CsAu<sub>5</sub>Ga<sub>8</sub> (No. 123) by r²SCAN+rVV10 => volume 21.4 Å³/atom
NaCd2AlF8 (Cmmm) by r²SCAN => volume 13.4 Å³/atom